1. orthorhombic Ti5Te (100) [Cmmm], film thickness 4.0 Å: PBEsol+DMFT electronic specific-heat coefficient γ 23.568 mJ/(mol K²)
2. hexagonal FeZr3Hf3Se2 [P-62m], SL with (m, n) = (1, 1): PBEsol+DMFT electronic specific-heat coefficient γ 17.712 mJ/(mol K²)